First-principles data

1. KGdSe2O8 [P-3m1]: r²SCAN μ_0M 0.38 T
2. 3R-NbSe2: r2SCAN+rVV10 μ_0M 0.15 T, spin polarization ratio at the Fermi level -70 %
3. Ga3Y3Si [Imm2]: r²SCAN μ_0M 0.052 T, spin polarization ratio at the Fermi level 8 %
4. Pu2MnK3Se6 [C2/m]: r2SCAN+rVV10 μ_0M 0.48 T, spin polarization ratio at the Fermi level 100 %
5. PtLaSr2O6 [Fm-3m]: r²SCAN μ_0M 0.076 T, spin polarization ratio at the Fermi level -87 %